Simulation summary

We ran HSEsol on Nb₃Ta₂ [I4/mmm] and found that its volume of the unit cell (10 atoms) is 175.2 Å³.
When COSe [R3m] is calculated with MACE-MPA-0+D3(BJ) (machine-learned potential), the conventional cell volume (hexagonal axes, Z = 3) is 228.1 Å³.